simple cubic germanium | LDA | unit cell volume 18.55 Å³ | number of atoms in the cell 1 | volume per atom 18.55 Å³